{"compound": "AcTc4Ge2", "space_group": "Cmmm", "method": "r2SCAN meta-GGA", "unit cell volume [Å³]": 259.7, "number of formula units Z": 2}
{"compound": "Sr2CaAg3", "space_group": "P-3m1, No. 164", "method": "r2SCAN meta-GGA", "unit-cell volume (Z = 2) [Å³]": 337.5}
{"compound": "Ir3Au", "space_group": "I4/mmm, No. 139", "method": "DFT (PBEsol)", "volume of the conventional unit cell [Å³]": 117.7, "number of formula units Z": 2}
{"compound": "Sc2Se3", "space_group": "P2_1/m, No. 11", "method": "PET-OMat-S (machine-learned potential)", "conventional cell volume [Å³]": 251.0, "number of formula units Z": 2, "volume per atom [Å³]": 25.10}
{"compound": "LiNb3O8", "space_group": "P2_1/c, No. 14", "method": "r2SCAN meta-GGA", "unit cell volume [Å³]": 551.0, "number of formula units Z": 4}
{"compound": "ordered Zn0.25Cd0.75", "space_group": "Immm, No. 71", "method": "DFT (PBEsol)", "conventional cell volume (8 atoms) [Å³]": 163.2, "volume per atom [Å³]": 20.41}
{"compound": "CsInSnI4", "space_group": "I4mm", "method": "r2SCAN+rVV10", "volume of the unit cell (14 atoms) [Å³]": 673.5, "volume per atom [Å³]": 48.11}
{"compound": "Ti4CoAg3", "space_group": "P4/mmm, No. 123", "method": "EAM (force field)", "remark": "doubtful: it relaxed to a cell whose proportions differ from the given one's by over 8%", "unit cell volume (8 atoms) [Å³]": 134.9}